DFT results

Calculations on Ga6P2BiSb3 (space group #156) with DFT-PBEsol yield a ΔEf of -0.10 eV/atom.

With DFT-r2SCAN, we obtain for ZrSe (space group #63) a ΔEf of -1.46 eV/atom.

Calculations on Sc2Hf3ZrN6 (space group C2/m) with DFT-r2SCAN yield a ΔEf of -2.05 eV/atom.

Calculations on C10H12BrNO3S (space group #4) with r²SCAN+rVV10 yield a ΔEf of -0.21 eV/atom.

With DFT-r2SCAN, we obtain for BiVTeO6 (space group #18) a ΔEf of -1.65 eV/atom.

Calculations on Ba2SmInSe5 (space group #36) with rev-vdW-DF2 yield a ΔEf of -1.68 eV/atom.

With SG4, we obtain for Bi5As3Te6 (space group #6) a ΔEf of -0.05 eV/atom.

With SCAN, we obtain for Cu4TiGeSe3S3 (space group #8) (1/1 SL) (remark: doubtful: it includes the strain energy of another functional's geometry) a ΔEf of -0.56 eV/atom.

Calculations on CdPbBi2 (space group #122) with MS-B86bl yield a ΔEf of 0.12 eV/atom.

Calculations on BaSrMgP2 (space group #36) with r²SCAN+rVV10 yield a ΔEf of -1.25 eV/atom.

Calculations on Sr4SnN4 (space group P-1) with HSEsol yield a ΔEf of -0.61 eV/atom.

Calculations on La2OsFeSi4 (space group #38) with N12 yield a ΔEf of -0.87 eV/atom.